crystal	symmetry	system	theory	result
Mg2GeSiN4	Pc	-	a learned potential, harmonic, at constant volume, on a structure that the potential relaxed and DFT didn't	MLIP harmonic CV(298 K) 126.4 J/(mol K)
VWCr2	Fm-3m	-	DFT-PBEsol	wavenumber of the lowest-lying optical phonon at the Brillouin zone centre (negative if imaginary) 236.7 cm^-1; average linear thermal expansion coefficient at 300 K 5.603 ×10⁻⁶ K⁻¹; mean Gruneisen parameter ⟨γ⟩ (300 K) 1.555; molar heat capacity at constant pressure and 300 K 91.20 J/(mol K); entropy at 298.15 K 98.08 J/(mol K)
AuAgPd2In	R3m	-	PBEsol+DMFT	electronic specific-heat coefficient γ 3.760 mJ/(mol K²)
ScNb5Mo6	Immm	-	DFT-r2SCAN	distance to the convex hull 92 meV/atom; cohesive energy Ec 5.86 eV/atom; DOS at EF 0.88 per eV per atom; Sommerfeld parameter γ from the bare DOS at EF 24.7 mJ/(mol K²); density 8.90 g/cc
TiFe2Zn	P4/mmm	-	DFT-r2SCAN	distance to the convex hull 135 meV/atom; cohesive energy Ec 3.93 eV/atom; DOS at EF 0.57 per eV per atom; Sommerfeld parameter γ from the bare DOS at EF 5.32 mJ/(mol K²); density 7.21 g/cc
Ag2SnF7	C2/c	-	DFT-r2SCAN	isochoric heat capacity CV at T = 50 K 60 J/(mol K); isochoric heat capacity CV at T = 100 K 121 J/(mol K); isochoric heat capacity CV at T = 200 K 189 J/(mol K); isochoric heat capacity CV at T = 298 K 217 J/(mol K); isochoric heat capacity CV at T = 600 K 240 J/(mol K); isochoric heat capacity CV at T = 1000 K 246 J/(mol K)
YAsTe	Pnma	-	r2SCAN+rVV10	distance to the convex hull 36 meV/atom; cohesive energy Ec 4.66 eV/atom; DOS at EF 0.18 per eV per atom; Sommerfeld parameter γ from the bare DOS at EF 1.26 mJ/(mol K²); density 6.39 g/cc; E_form (SOC) -1.350 eV/atom
Co3Al4	R3m	(11-20) surface, 4.1 Å film	PBEsol+DMFT	electronic specific-heat coefficient γ 108.29 mJ/(mol K²)
LaMgCdGe2	I-4m2	-	DFT-r2SCAN	distance to the convex hull 28 meV/atom; cohesive energy Ec 3.44 eV/atom; DOS at EF 0.43 per eV per atom; Sommerfeld parameter γ from the bare DOS at EF 5.00 mJ/(mol K²); density 6.17 g/cc
KYO2	R-3m	-	DFT-r2SCAN	isochoric heat capacity CV at T = 50 K 14.4 J/(mol K); isochoric heat capacity CV at T = 100 K 41.2 J/(mol K); isochoric heat capacity CV at T = 200 K 73.2 J/(mol K); isochoric heat capacity CV at T = 298 K 85.6 J/(mol K); isochoric heat capacity CV at T = 600 K 96.0 J/(mol K); isochoric heat capacity CV at T = 1000 K 98.4 J/(mol K)
CaTiPt2Ga2	P-3m1	-	DFT-r2SCAN	distance to the convex hull 17 meV/atom; cohesive energy Ec 4.90 eV/atom; DOS at EF 0.53 per eV per atom; Sommerfeld parameter γ from the bare DOS at EF 7.56 mJ/(mol K²); density 9.24 g/cc; E_form (SOC) -0.923 eV/atom
Nb8Sn	I4/mmm	-	DFT-r2SCAN	distance to the convex hull 51 meV/atom; cohesive energy Ec 6.13 eV/atom; DOS at EF 1.11 per eV per atom; Sommerfeld parameter γ from the bare DOS at EF 23.58 mJ/(mol K²); density 8.61 g/cc; E_form (SOC) -0.050 eV/atom